| Compound | Theory | Remark | Result |
|---|---|---|---|
| Pnma La2TiO5(001) on F-43m ZnSe(110) | r²SCAN+rVV10 with HSE06 band edges | - | valence band discontinuity ΔE$_v$ (positive if higher in the film) -1.90 eV; conduction band discontinuity ΔE$_c$ (positive if higher in the film) 0.848 eV |
| R-3m Sb2Te3(0001) on Fd-3m Si(111), fit 2 | r²SCAN+rVV10 with HSE06 band edges | - | valence band discontinuity ΔE$_v$ (positive if higher in the film) 0.646 eV; conduction band discontinuity ΔE$_c$ (positive if higher in the film) -0.259 eV |
| tetragonal GeO$_2$(100)/orthorhombic LaYO$_3$(100) heterointerface | r²SCAN+rVV10 with HSE06 band edges | - | valence band discontinuity ΔE$_v$ (positive if higher in the film) -0.280 eV; conduction band discontinuity ΔE$_c$ (positive if higher in the film) -2.89 eV |
| tetragonal YPO$_4$(100)/trigonal La$_2$O$_3$(01$\bar{1}$1) heterointerface | r²SCAN+rVV10 with HSE06 band edges | - | valence band discontinuity ΔE$_v$ (positive if higher in the film) -1.73 eV; conduction band discontinuity ΔE$_c$ (positive if higher in the film) 0.869 eV |
| orthorhombic ScAlN$_2$(010) [wurtzite (10-10)]/HfO$_2$(001) (Pbca) heterointerface | r²SCAN+rVV10 with HSE06 band edges | - | valence band discontinuity ΔE$_v$ (positive if higher in the film) 2.62 eV; conduction band discontinuity ΔE$_c$ (positive if higher in the film) 0.82 eV |
| tetragonal Pb$_2$ZrTiO$_6$(100) [perovskite (110)]/orthorhombic LaYO$_3$(100) heterointerface | r²SCAN+rVV10 with HSE06 band edges | - | valence band discontinuity ΔE$_v$ (positive if higher in the film) 0.659 eV |
| P-3m1 La2O2S(01-11) on R-3m RbDyS2(10-11) | r²SCAN+rVV10 with HSE06 band edges | 4f levels left out | valence band discontinuity ΔE$_v$ (positive if higher in the film) -0.42 eV; conduction band discontinuity ΔE$_c$ (positive if higher in the film) 0.53 eV |
| orthorhombic Ca$_2$SiO$_4$(100)/wurtzite-stannite Cu$_2$MgSiSe$_4$(110) heterointerface | r²SCAN+rVV10 with HSE06 band edges | - | valence band discontinuity ΔE$_v$ (positive if higher in the film) -2.43 eV; conduction band discontinuity ΔE$_c$ (positive if higher in the film) 1.38 eV |
| R-3m CaCN2(01-12) on Fd-3m Si(100) | r²SCAN+rVV10 with HSE06 band edges | - | valence band discontinuity ΔE$_v$ (positive if higher in the film) -2.57 eV; conduction band discontinuity ΔE$_c$ (positive if higher in the film) 1.17 eV |
| tetragonal Bi$_2$O$_2$Te(112)/hexagonal WSe$_2$(0001) heterointerface | r²SCAN+rVV10 with HSE06 band edges | - | valence band discontinuity ΔE$_v$ (positive if higher in the film) 0.475 eV; conduction band discontinuity ΔE$_c$ (positive if higher in the film) -0.739 eV |
| C-type Dy$_2$O$_3$(110)/rhombohedral MgCN$_2$(11$\bar{2}$0) heterointerface | r²SCAN+rVV10 with HSE06 band edges | 4f levels left out | valence band discontinuity ΔE$_v$ (positive if higher in the film) -0.42 eV; conduction band discontinuity ΔE$_c$ (positive if higher in the film) 0.05 eV |
| P63/mmc MoS2(0001) on Fd-3m C(111) | r²SCAN+rVV10 with HSE06 band edges | - | valence band discontinuity ΔE$_v$ (positive if higher in the film) 1.15 eV; conduction band discontinuity ΔE$_c$ (positive if higher in the film) -2.71 eV |
| tetragonal InGaAs$_2$(112) [zincblende (110)]/tetragonal CdSnP$_2$(110) heterointerface, fit 2 | hybrid DFT (HSE06) | not checked against measurements | valence band discontinuity ΔE$_v$ (positive if higher in the film) 0.41 eV; conduction band discontinuity ΔE$_c$ (positive if higher in the film) -0.20 eV |
| P-6c2 BaTiSi3O9(0001) on I-42d CuInSe2(101) | r²SCAN+rVV10 with HSE06 band edges | - | valence band discontinuity ΔE$_v$ (positive if higher in the film) -3.51 eV; conduction band discontinuity ΔE$_c$ (positive if higher in the film) 0.818 eV |
| tetragonal Cu$_2$CdGeSe$_4$(001)/monoclinic Al$_2$O$_3$(100) heterointerface | r²SCAN+rVV10 with HSE06 band edges | - | valence band discontinuity ΔE$_v$ (positive if higher in the film) 2.96 eV; conduction band discontinuity ΔE$_c$ (positive if higher in the film) -2.85 eV |
| cubic ZnGa$_2$O$_4$(110)/cubic AlAs(110) heterointerface | r²SCAN+rVV10 with HSE06 band edges | - | valence band discontinuity ΔE$_v$ (positive if higher in the film) -3.00 eV; conduction band discontinuity ΔE$_c$ (positive if higher in the film) -0.558 eV |